Within r2SCAN meta-GGA, α-Ge is found to have a calculated bandgap of 0.37 eV.
LaRhH$_{3}$ in #221 was studied in r2SCAN meta-GGA, where its crystal density equals 7.47 g/cm³, its E$_{compound}$ − E$_{competing}$ phases equals 10 meV per atom and its total density of states (TDOS) at E$_{F}$ equals 0.34 per eV per atom.
The (112) surface of Ca2Pd2Cd in Immm was studied in r2SCAN meta-GGA, where its E$_{vac}$ − E$_{F}$ equals 3.22 eV.
Within HSE06@PBE, fluorite CaF$_{2}$ ((111) in-plane biaxial strain of +2%, no out-of-plane cell relaxation) is found to have a calculated bandgap of 9.24 eV. When unstrained CaF2 (Fm-3m) is measured, the band gap is 12.0 eV (approximate value).
Within PBEsol with the coupling to phonons, ThZnGa in #187 is found to have an electronic specific heat coefficient γ of 10.51 mJ/(mol K²).
Sr$_{2}$NiH$_{4}$ in #164 was studied in r2SCAN meta-GGA, where its crystal density equals 3.97 g/cm³, its E$_{compound}$ − E$_{competing}$ phases equals 108 meV per atom and its cohesion energy equals 2.97 eV per atom.
Within r2SCAN+rVV10, CsNbI$_{3}$ in #187 is found to have a crystal density of 5.22 g/cm³, an E$_{compound}$ − E$_{competing}$ phases of 54 meV per atom and a cohesion energy of 3.42 eV per atom.
Within PBEsol, at 300 K with vibrations, BaMg$_{2}$Au$_{4}$ in #139 is found to have an atomic volume at 300 K with phonon contributions (PBEsol) of 21.35 Å^3/atom.